When a neutral H_i center in Pb1 Te4 Y2 (P-1) (35-atom supercell, elemental reference states) is calculated with HSE06 hybrid DFT (remark: doubtful: it includes the strain energy of another functional's geometry), the defect formation energy is 1.7 eV.
We ran r2SCAN meta-GGA on a neutral v_Pt center (next to 12 Pt) in Pt7 Sb1 (Fm-3m) (32-atom supercell, Pt-rich conditions) and found that its defect formation energy is 0.9 eV.
We ran DFT (PBEsol) on a neutral v_Co center in Co2 Sr1 Zn3 (P6/mmm) (36-atom supercell, elemental reference states) (remark: doubtful) and found that its defect formation energy is 0.1 eV.
When a neutral v_Rh center in Al1 Cu1 Pd1 Rh1 (F-43m) (32-atom supercell, elemental reference states) is calculated with optB86b-vdW (remark: doubtful: it includes the strain energy of another functional's geometry), the defect formation energy is 1.4 eV.